Computed values

According to RPBE, Pd₄PtSnP(112) surface [P4/mmm] has an adsorption energy of CH₃ calculated with the RPBE functional of 0.76 eV.